DFT results

compound & symmetry & theory & result \\
\hline
Mn$_{6}$Ni$_{16}$Si$_{7}$ G-phase & - & r2SCAN meta-GGA & isochoric heat capacity (50 K) 107 J/(mol K); isochoric heat capacity (100 K) 345 J/(mol K); isochoric heat capacity (200 K) 571 J/(mol K); isochoric heat capacity (298 K) 644 J/(mol K); isochoric heat capacity (600 K) 702 J/(mol K); isochoric heat capacity (1000 K) 716 J/(mol K) \\
ZrPd5Ge & P4/mmm & r2SCAN meta-GGA & energy above hull 0.0 meV/atom; cohesive energy 5.01 eV/atom; states at Fermi level 0.25 per eV per atom; unenhanced Sommerfeld coefficient 4.13 mJ/(mol K²); density 10.23 g/cm³ \\